Calculated properties

Q: What does DFT-PBE give for BaIn₂SnS₆ [C2/m]?
A: The magnetic moment is 0.00 Bohr magnetons per atom.

Task: estimate the an independent-particle absorption spectrum (r2SCAN+rVV10, shifted to HSE06's gap) result for CrVO4-type TiPO4 [Cmcm].
Answer: independent-particle electronic dielectric constant 3.36, zero-frequency birefringence at the independent-particle level 0.115, n(0) (IPA) 1.83, Vd 28.5 and calculated optical absorption edge minus bandgap 0.17 eV

Task: estimate the DFT-r2SCAN result for Li₂AlZn [F4̄3m] ((1+1) SL).
Answer: bulk modulus 49 GPa

Q: What does DFT-r2SCAN give for Ag₂CdFe₂S₅ [Cmc2₁]?
A: The largest local moment is 3.41 μB, the net magnetization is 0.00 T and the energy of the lowest non-ferromagnetic order relative to the ferromagnetic state is -468 meV per magnetic atom.

Q: What does DFT-r2SCAN give for Mn₄Ni₃Cu₃Si₂ [P6̄m2]?
A: The enthalpy of formation is -0.31 eV/atom.

Q: What does rSCAN give for Sc₂AlN₃ [P3̄m1]?
A: The volume is 10.3 Å³ per atom.

Task: estimate the DFT-r2SCAN result for RbMnI₃ [Imma].
Answer: volume 38.2 Å³ per atom

Task: estimate the DFT-r2SCAN result for Li2CuSb [F-43m].
Answer: optical dielectric constant 14.65, lowest optical phonon frequency ω_opt(Γ) 126 cm-1, top of the phonon spectrum at Γ with the LO–TO correction applied 362 cm-1 and average frequency ω_avg of the polar lattice vibrations 188 cm-1

Q: What does DFT (LDA) give for a sheet of 1T-SnSe2 [P-3m1] (3 layers)?
A: The cleaving energy is 0.21 J/m2.

Task: estimate the PET-MAD-S 1.6 (machine-learned potential) result for W₂Mo [I4/mmm] (remark: without LO-TO splitting).
Answer: highest Γ-point phonon frequency 234 cm-1

Q: What does DFT-r2SCAN give for NaLi2Fe3O6 [C2/m]?
A: The volumetric mass density is 4.43 g/cm³ and the cohesive energy (E_coh) is 4.75 eV/atom.

Task: estimate the DFT-PBE result for GeSiN₂O [Cc] ((100)-plane biaxial strain: +1.5%) (remark: doubtful).
Answer: reciprocal of the direction-averaged inverse hole effective mass 5.601 m₀

Q: What does optB88-vdW give for SnGe3O8 [P2] (+1% uniaxial strain along [001])?
A: The CBM effective mass is 0.16 m₀.

Task: estimate the DFT-r2SCAN result for KI₃Cl₂ [P2₁/m].
Answer: volumetric mass density 3.38 g/cm³, formation energy ΔEcp relative to the most competing phases 7 meV atom⁻¹ and cohesive energy (E_coh) 2.03 eV/atom

Task: estimate the DFT-r2SCAN result for ZrGe₂SiO₈ [Cmm2] (remark: doubtful: it includes the strain energy of another functional's geometry).
Answer: enthalpy of formation -2.42 eV/atom

Q: What does DFT-PBE give for Al [Fm-3m] (+0.8% biaxial strain in the (111) plane)?
A: The calculated VBM–CBM gap is 0.00 eV.
In the lab, unstrained Al (Fm-3m) shows a band gap of 0 eV (a metal, no gap).

Q: What does a test of r2SCAN+U's magnetic order (no splitting calculated) give for Bi2MnFeO6 [Pc]?
A: The HSE06 mean altermagnetic band splitting is 0.000 eV.

Task: estimate the r2SCAN+rVV10 result for MoPb12S2 [R3m].
Answer: volumetric mass density 10.55 g/cm³, cohesive energy (E_coh) 3.45 eV/atom and DOS at the Fermi level 0.485 per eV per atom

Q: What does DFT-r2SCAN give for MnInAsSe [R3m]?
A: The calculated VBM–CBM gap is 1.08 eV.

Task: estimate the r2SCAN+U result for TiO₂ [P3̄1m] (NM calculation).
Answer: volumetric mass density 4.32 g/cm³
As measured, TiO2 (rutile, P42/mnm) has a density of 4.23 g/cm³.

Q: What does DFT-PBE give for ScIrGa [Pnma]?
A: The enthalpy of formation is -0.85 eV/atom.

Q: What does DFT-r2SCAN give for WOsB [Ima2]?
A: The volume is 11.7 Å³ per atom.

Q: What does DFT-HSE06 give for Cu₂ZnB₂S₅ [P1]?
A: The enthalpy of formation is -0.53 eV/atom.

Task: estimate the DFT-HSE06 result for 1T-PtSe₂.
Answer: calculated minimum vertical gap between the valence and conduction bands 0.87 eV